Computed values

According to RPA@r2SCAN, Cd2SO in P-4m2, tetragonal (remark: doubtful: the cell and its end members may not have kept one structure) has an energy of mixing from CdS and CdO in the F-43m structure of 57.80 meV/atom.